Computed values

1. La4CO3 [P2/c]: r2SCAN meta-GGA electrons per atom (filled shells, La 5d) 1.6, band centre from the Fermi level (filled shells, La 5d) -2.95 eV, electrons per atom (filled shells, La 4f) 0.2, band centre from the Fermi level (filled shells, La 4f) -2.79 eV, electrons per atom (filled shells, C 2p) 3.1, band centre from the Fermi level (filled shells, C 2p) -1.65 eV